Simulation summary

Q: What does r²SCAN+rVV10 give for Br3KYb in No. 8?
A: The electron effective mass m_n* (density of states) is 0.38 mₑ, the effective density of states at the conduction band edge at room temperature is 6e+18 per cm³, the energy difference between the first and second conduction bands is 0.85 eV, the hole effective mass is 38 mₑ, the m_h* (DOS) is 36 mₑ and the N_v at room temperature is 5.4e+21 per cm³.

Task: estimate the PBEsol+SOC result for NbTa4W in No. 123.
Answer: superconducting gap parameter Δ 0.59 meV, relative spread of SC gap values 35 %, London penetration length 36 nm, SC coherence length (ξ) 120 nm, γ (with electron-phonon mass enhancement) 26 mJ/(K² mol of formula units) and N_↑(E_F) + N_↓(E_F) 1.08 per eV per atom

Q: What does DFT (PBEsol) give for ordered Mg0.5Zn0.5O in No. 59 (at 4 GPa)?
A: The lowest zone-center optical phonon frequency (negative if imaginary) is 136.6 cm⁻¹, the average κ_L at room temperature is 14.59 W/m·K and the mean κ_lat of the monoisotopic crystal at room temperature is 14.85 W/m·K.

Task: estimate the r²SCAN+SOC result for AlNi2SbTi2 in No. 122.
Answer: spin splitting of the valence band 5 meV, spin-orbit-induced spin splitting in the conduction band 0.00 meV and linear spin-splitting coefficient of the conduction band 0.10 eV Å

Task: estimate the DFT (r2SCAN) result for As2Pt5 in No. 15.
Answer: heat of formation -0.27 eV per atom

Q: What does DFT (r2SCAN) give for Co2NiP6Si3 in No. 5 (+1.2% biaxial strain in the (010) plane)?
A: The lowest zone-center optical phonon frequency (negative if imaginary) is 69.29 cm⁻¹.

Task: estimate the r²SCAN+rVV10 result for C6H5O3N in P21.
Answer: average QTAIM atomic volume of C 8.4 Å³, average QTAIM atomic volume of H 4.3 Å³, average QTAIM atomic volume of O 17.2 Å³ and average QTAIM atomic volume of N 12.7 Å³

Task: estimate the DFT (r2SCAN) result for the (100) surface of MnSi2 in P4/mmm (ending in half a plane of Si over Mn).
Answer: m_loc of the uppermost Mn sites 1.54 Bohr magnetons